As2 La1 Sc1 [R3̄m, no. 166] by r2SCAN → distance to the convex hull 56 meV per atom, cohesive energy 5.08 eV/atom, N(EF) 0.09 per eV per atom, band value of the electronic specific heat coefficient 0.84 mJ/(mol K²), theoretical density 5.55 g/cc
Ga5 Mg6 N1 [R3̄c, no. 167] by r2SCAN → distance to the convex hull 62 meV per atom, cohesive energy 2.70 eV/atom, N(EF) 0.23 per eV per atom, band value of the electronic specific heat coefficient 6.5 mJ/(mol K²), theoretical density 3.93 g/cc
P3 Ru4 Sr1 [P4/mmm, no. 123] by r2SCAN → distance to the convex hull 69 meV per atom, cohesive energy 5.40 eV/atom, N(EF) 0.64 per eV per atom, band value of the electronic specific heat coefficient 12.08 mJ/(mol K²), theoretical density 7.30 g/cc
Ca2Ag3InGa4 [P-4m2] by r2SCAN → distance to the convex hull 67 meV per atom, cohesive energy 2.97 eV/atom, N(EF) 0.40 per eV per atom, band value of the electronic specific heat coefficient 9.5 mJ/(mol K²), theoretical density 6.28 g/cc